Crystal & Space group & Method & Se–O nearest-neighbor distance [Å] & Mn–O nearest-neighbor distance [Å] \\
\hline
MnSe3O9 & Cc & r2SCAN+U & 1.60 & 2.14 \\